SevenNet-l3i5 (machine-learned potential) predicts that Cu3Pt2Ni (P3m1) has a unit cell volume (Z = 1) of 78.99 Å³ and a volume per atom of 13.16 Å³.

HSEsol predicts that NiRuAl2 (I-4m2) has a unit cell volume of 100.2 Å³ and a number of atoms in the cell of 8.

GGA-PBEsol gives WIr3 (Pm-3m) a unit cell volume of 57.33 Å³, a number of atoms in the cell of 4 and a volume per atom of 14.33 Å³.

vdW-DF2 predicts that ZrSiC2 (P6_3mc) has a unit cell volume of 113.0 Å³, a number of atoms in the cell of 8 and a volume per atom of 14.13 Å³.

r²SCAN gives Ti3WC4 (R-3m) a unit cell volume (hexagonal axes, 24 atoms) of 244.1 Å³.

GFN1-xTB (tight binding) predicts that AlGa2P3 (P3m1) has a unit cell volume of 132.7 Å³ and a number of atoms in the cell of 6.

BLYP predicts that Ba3GeS5 (Pnma) has a unit cell volume of 1095 Å³, a number of atoms in the cell of 36 and a volume per atom of 30.42 Å³.

PET-OMat-S (machine-learned potential) gives Au2AgGa (P4/mmm) a unit cell volume of 71.66 Å³ and a number of atoms in the cell of 4.

r²SCAN predicts that VSi2 (Cmcm) has a unit cell volume (Z = 4) of 153.6 Å³ and a volume per atom of 12.80 Å³.

r²SCAN gives Ba2Mg3AlGe4 (P-4m2) a unit cell volume (10 atoms) of 241.7 Å³.

LDA gives LaSc2Al3 (P4/mmm) a unit cell volume of 123.4 Å³ and a number of formula units Z of 1.

GGA-PBEsol gives Zr4Pd4LiAg3 (Imm2) a unit cell volume (Z = 2) of 416.1 Å³ and a volume per atom of 17.34 Å³.

vdW-DF3-opt2 predicts that Hg4Cu4As3P (I4mm) has a unit cell volume of 441.1 Å³ and a number of formula units Z of 2.

r²SCAN predicts that Tm2V3Ge4 (P2_1/c) has a unit cell volume (Z = 2) of 308.0 Å³.

r2SCAN+rVV10 gives La2IrBr2 (P-3m1) a unit cell volume of 154.8 Å³ and a number of formula units Z of 1.

PET-OMat-S+D3(BJ) (machine-learned potential) gives BiPTe2Br2 (Pm) a unit cell volume (Z = 1) of 183.7 Å³ and a volume per atom of 30.62 Å³.

GGA-PBE predicts that RbCuSe (P6_3/mmc) has a unit cell volume of 162.2 Å³, a number of atoms in the cell of 6 and a volume per atom of 27.04 Å³.

r2SCAN+rVV10 gives Mn(SO4)(SeO3) (P-3) a unit cell volume (20 atoms) of 244.8 Å³.

PET-MAD-S 1.6+D3(BJ) (machine-learned potential) predicts that YLuCl2Br4 (C2) has a unit cell volume (Z = 2) of 527.9 Å³.

r²SCAN predicts that MnNi4H4 (I4/m) has a unit cell volume (Z = 2) of 128.0 Å³ and a volume per atom of 7.110 Å³.

PBE+D3(BJ) gives ordered Hf0.5Zr0.5Se2 (C2/m) a unit cell volume of 291.4 Å³, a number of atoms in the cell of 12 and a volume per atom of 24.28 Å³.

GGA-PBEsol predicts that MgCdZn2S4 (I-42m) has a unit cell volume of 340.8 Å³ and a number of formula units Z of 2.

r²SCAN gives Mg2ZnAsN (P4/mmm) a unit cell volume of 72.45 Å³ and a number of atoms in the cell of 5.

GGA-PBE gives LuHfTaO6 (C2/c) a unit cell volume of 451.8 Å³, a number of formula units Z of 4 and a volume per atom of 12.55 Å³.

r²SCAN gives CaVHO2 (I4/mcm) a unit cell volume of 210.8 Å³ and a number of atoms in the cell of 20.

GGA-PBEsol predicts that zincblende GaP has a unit cell volume of 160.9 Å³ and a number of formula units Z of 4.

TM predicts that InAl5N4Sb2 (R3) has a unit cell volume (hexagonal axes) of 632.9 Å³, a number of formula units Z of 3 and a volume per atom of 17.58 Å³.

r2SCAN+rVV10 gives La6Ge3I5 (C2/m) a unit cell volume of 1015 Å³, a number of atoms in the cell of 28 and a volume per atom of 36.25 Å³.

r²SCAN predicts that Lu2Ni12P7 (P-6) has a unit cell volume (Z = 1) of 251.6 Å³.

HSE gives Mn2CrSn (F-43m) a unit cell volume (16 atoms) of 304.1 Å³ and a volume per atom of 19.01 Å³.

GGA-PBE gives RbSbCl6 (P4_2/mcm) a unit cell volume of 574.6 Å³, a number of formula units Z of 2 and a volume per atom of 35.91 Å³.

HSE03 predicts that Au3AgZn4 (R-3m) has a unit cell volume (hexagonal axes) of 383.0 Å³ and a number of formula units Z of 3.